DFT results

According to r2SCAN, double half-Heusler Ti₂Ni₂InSb has a lattice vibrational free energy at 50 K of 36 meV per atom, a lattice vibrational free energy at 100 K of 33 meV per atom, a lattice vibrational free energy at 200 K of 18 meV per atom, a lattice vibrational free energy at 298 K of -7 meV per atom, a lattice vibrational free energy at 600 K of -127 meV per atom and a lattice vibrational free energy at 1000 K of -346 meV per atom.

According to r2SCAN+U+rVV10, molysite (ferric chloride) has a lattice vibrational free energy at 50 K of 34 meV per atom, a lattice vibrational free energy at 100 K of 31 meV per atom, a lattice vibrational free energy at 200 K of 13 meV per atom, a lattice vibrational free energy at 298 K of -15 meV per atom, a lattice vibrational free energy at 600 K of -143 meV per atom and a lattice vibrational free energy at 1000 K of -373 meV per atom.

According to r2SCAN+rVV10, the silver mercury indium sulfide AgHg₂InS₄ in I-42m has a lattice vibrational free energy at 50 K of 27 meV per atom, a lattice vibrational free energy at 100 K of 20 meV per atom, a lattice vibrational free energy at 200 K of -8 meV per atom, a lattice vibrational free energy at 298 K of -45 meV per atom, a lattice vibrational free energy at 600 K of -204 meV per atom and a lattice vibrational free energy at 1000 K of -474 meV per atom.

According to r2SCAN, Na₂ZrGe₂O₇ in P-1 has a lattice vibrational free energy at 50 K of 66 meV per atom, a lattice vibrational free energy at 100 K of 65 meV per atom, a lattice vibrational free energy at 200 K of 54 meV per atom, a lattice vibrational free energy at 298 K of 36 meV per atom, a lattice vibrational free energy at 600 K of -55 meV per atom and a lattice vibrational free energy at 1000 K of -230 meV per atom.